Formula; Symmetry; Method; Result
TbCo4B4; P42/nmc; r2SCAN; "maximum atomic-sphere spin moment excluding 4f moments 0.79 μ_B; energy of the most stable non-altermagnetic spin configuration with respect to the most stable altermagnetic one -34 meV per magnetic atom"
BaNd2MnS5; I4/mcm; r2SCAN; maximum atomic-sphere spin moment excluding 4f moments 3.99 μ_B